Calculated properties

Crystal & Symmetry & System & Theory & Remark & Result \\
\hline
KCa4(BO3)3 & Ama2 & Si on B's site, site 4b at 0.25 0.33 0.82 & r2SCAN with HSE06 band edges & - & (+/-) level relative to the valence band maximum 4.69 eV; (+/-) level's depth below the conduction band minimum 1.80 eV \\
Ca₂GeSiN₄ & I4̄ & vacancy on the calcium sublattice, site 2c at 0 0.5 0.25 & DFT-HSE06 & - & (-/2-) level relative to the valence band maximum 0.81 eV; (-/2-) level's depth below the conduction band minimum 4.20 eV \\
Sr₂MgMoO₆ & I4/m & antisite molybdenum on the magnesium sublattice & DFT-HSE06 & further charges may be stable & (4+/3+) level relative to the valence band maximum 3.12 eV; (4+/3+) level's depth below the conduction band minimum 0.43 eV; (3+/2+) level relative to the valence band maximum 3.24 eV; (3+/2+) level's depth below the conduction band minimum 0.31 eV; (2+/+) level relative to the valence band maximum 3.24 eV; (2+/+) level's depth below the conduction band minimum 0.30 eV \\
AlN & - & defect pair of zinc at the aluminum position and zirconium at the aluminum position & DFT-r2SCAN & - & (+/0) level relative to the valence band maximum 0.08 eV; (0/-) level relative to the valence band maximum 4.51 eV \\
SrY₂O₄ & Cmcm & antisite yttrium on the strontium sublattice & r2SCAN with HSE06 band edges & - & (+/0) level relative to the valence band maximum 4.67 eV; (+/0) level's depth below the conduction band minimum 0.03 eV \\
Ga₃AlO₆ & R3̄ & fluorine at the oxygen position, site 18f at 0.01 0.7 0.12 & r2SCAN with HSE06 band edges & - & (+/0) level relative to the valence band maximum 5.25 eV; (+/0) level's depth below the conduction band minimum 0.02 eV \\
ZrGeO₄ & I4₁/a & hydrogen interstitial & r2SCAN with HSE06 band edges & - & (+/-) level relative to the valence band maximum 4.38 eV; (+/-) level's depth below the conduction band minimum 1.40 eV \\
Cu2CdSnTe3S & Cm & F on Te's site, site 4b at 0.13 0.25 0.76 & r2SCAN+rVV10 with HSE06 band edges & - & (+/-) level relative to the valence band maximum 0.42 eV; (+/-) level's depth below the conduction band minimum 0.30 eV \\
InPS₄ & I4̄ & magnesium at the indium position & r2SCAN with HSE06 band edges & - & (0/-) level relative to the valence band maximum 0.73 eV; (0/-) level's depth below the conduction band minimum 2.77 eV \\
Li4TaNb3O12 & R3 & O vacancy, site 9b at 0.01 0.38 0.47 & DFT-HSE06 & further charges may be stable & (2+/+) level relative to the valence band maximum 4.12 eV; (2+/+) level's depth below the conduction band minimum 1.00 eV; (+/0) level relative to the valence band maximum 4.45 eV; (+/0) level's depth below the conduction band minimum 0.66 eV \\
K₂GeF₆ & P3̄m1 & fluorine self-interstitial & r2SCAN with HSE06 band edges & - & (+/0) level relative to the valence band maximum 1.48 eV; (+/0) level's depth below the conduction band minimum 7.26 eV; (0/-) level relative to the valence band maximum 4.21 eV; (0/-) level's depth below the conduction band minimum 4.54 eV \\
BaSb₂O₆ & P3̄1m & oxygen self-interstitial & DD-RSH-CAM & - & (+/0) level relative to the valence band maximum 3.10 eV; (+/0) level's depth below the conduction band minimum 3.70 eV; (0/2-) level relative to the valence band maximum 5.56 eV; (0/2-) level's depth below the conduction band minimum 1.24 eV \\
TiGeO₄ & P2₁/c & aluminum at the titanium position & DD-RSH-CAM & further charges may be stable & (0/-) level relative to the valence band maximum 1.05 eV; (0/-) level's depth below the conduction band minimum 3.18 eV \\
InGaO₃ & R3̄ & nitrogen at the oxygen position & DFT-HSE06 & further charges may be stable & (3+/2+) level relative to the valence band maximum 1.15 eV; (3+/2+) level's depth below the conduction band minimum 2.26 eV; (2+/+) level relative to the valence band maximum 1.47 eV; (2+/+) level's depth below the conduction band minimum 1.95 eV; (+/0) level relative to the valence band maximum 1.61 eV; (+/0) level's depth below the conduction band minimum 1.81 eV \\
Ca₄Al₂Si₂O₁₁ & C2 & vacancy on the calcium sublattice, site 2a at 0 0 0 & DFT-HSE06 & further charges may be stable & (0/-) level relative to the valence band maximum 0.54 eV; (0/-) level's depth below the conduction band minimum 6.03 eV; (-/2-) level relative to the valence band maximum 1.15 eV; (-/2-) level's depth below the conduction band minimum 5.42 eV \\
Ag₂Ga₂TeS₃ & C2 & vacancy on the silver sublattice & r2SCAN with HSE06 band edges & further charges may be stable & (0/-) level relative to the valence band maximum 0.23 eV; (0/-) level's depth below the conduction band minimum 1.68 eV \\
SmOF & R3̄m & hydrogen interstitial & DFT-HSE06 & 4f levels left out & (+/-) level relative to the valence band maximum 3.72 eV; (+/-) level's depth below the conduction band minimum 2.52 eV \\
fluorite CaF₂ & - & hydrogen interstitial & PBE0 & - & (+/-) level relative to the valence band maximum 6.43 eV \\
Y₂Si₂O₇ & P2₁/m & aluminum at the silicon position, site 2e at 0.15 0.25 0.57 & DFT-HSE06 & further charges may be stable & (0/-) level relative to the valence band maximum 0.98 eV; (0/-) level's depth below the conduction band minimum 6.09 eV \\
W₃Te₂Se₄ & P6̄m2 & fluorine at the tellurium position & DFT-HSE06 & - & (+/0) level relative to the valence band maximum 1.04 eV; (+/0) level's depth below the conduction band minimum 0.05 eV \\
PbAs2O6 & P-31m & Tl on Pb's site & DFT-HSE06 & - & (+/0) level relative to the valence band maximum 0.92 eV; (+/0) level's depth below the conduction band minimum 2.94 eV; (0/-) level relative to the valence band maximum 1.44 eV; (0/-) level's depth below the conduction band minimum 2.42 eV \\
scheelite-type YVO₄ & - & zirconium at the yttrium position & DFT-HSE06 & further charges may be stable & (+/0) level relative to the valence band maximum 3.08 eV; (+/0) level's depth below the conduction band minimum 1.32 eV \\
InAsSe3 & Cmc21 & Fe on As's site & r2SCAN+rVV10 with HSE06 band edges & - & (0/-) level relative to the valence band maximum 0.50 eV; (0/-) level's depth below the conduction band minimum 0.72 eV \\
scheelite-type SrMoO₄ & - & hydrogen interstitial & DFT-HSE06 & - & (+/0) level relative to the valence band maximum 3.83 eV; (+/0) level's depth below the conduction band minimum 1.41 eV; (0/-) level relative to the valence band maximum 4.92 eV; (0/-) level's depth below the conduction band minimum 0.33 eV \\
RbH₂PO₂ & Pnma & vacancy on the hydrogen sublattice & DD-RSH-CAM & From another starting structure this defect rearranged the whole cell, so a lower form exists, its energies are upper limits, and its levels may be wrong & (+/0) level relative to the valence band maximum 4.18 eV; (+/0) level's depth below the conduction band minimum 5.58 eV; (0/-) level relative to the valence band maximum 6.42 eV; (0/-) level's depth below the conduction band minimum 3.34 eV \\
O1-NiO₂ & P3̄m1 & gadolinium at the nickel position & DFT-HSE06 & further charges may be stable; 4f levels left out & (2+/+) level relative to the valence band maximum 1.40 eV; (2+/+) level's depth below the conduction band minimum 1.08 eV; (+/-) level relative to the valence band maximum 1.51 eV; (+/-) level's depth below the conduction band minimum 0.97 eV \\
Nd₁₀S₁₉ & P4₂/n & bromine at the sulfur position, site 2a at 0.25 0.25 0.25 & r2SCAN with HSE06 band edges & 4f levels left out & (+/0) level relative to the valence band maximum 1.17 eV; (+/0) level's depth below the conduction band minimum 0.02 eV \\
α-quartz SiO2 & P3221 & Al on Si's site next to B on Si's site & PBE0 & the host may rearrange around Al_Si–B_Si(+1); the host may rearrange around Al_Si–B_Si(0) & (+/0) level relative to the valence band maximum 0.56 eV \\
Pb₂Ti₃O₈ & C2/m & nitrogen at the oxygen position, site 4i at 0.09 0 0.4 & r2SCAN+rVV10 with HSE06 band edges & further charges may be stable & (+/-) level relative to the valence band maximum 0.43 eV; (+/-) level's depth below the conduction band minimum 2.39 eV \\
ScAlTeO₆ & P3̄1c & vacancy on the tellurium sublattice & DFT-HSE06 & further charges may be stable & (2-/4-) level relative to the valence band maximum 3.12 eV; (2-/4-) level's depth below the conduction band minimum 2.18 eV; (4-/6-) level relative to the valence band maximum 3.71 eV; (4-/6-) level's depth below the conduction band minimum 1.58 eV \\
BaNdGaO₄ & P2₁2₁2₁ & nitrogen at the oxygen position, site 4a at 0.16 0.75 0.47 & DFT-HSE06 & 4f levels left out & (3+/2+) level relative to the valence band maximum 0.72 eV; (3+/2+) level's depth below the conduction band minimum 4.75 eV; (0/-) level relative to the valence band maximum 2.15 eV; (0/-) level's depth below the conduction band minimum 3.33 eV \\
monoclinic Bi₄Ti₃O₁₂ & - & antisite bismuth on the titanium sublattice, site 2a at 0.83 0.25 0.49 & DFT-HSE06 & - & (+/-) level relative to the valence band maximum 1.71 eV; (+/-) level's depth below the conduction band minimum 2.12 eV \\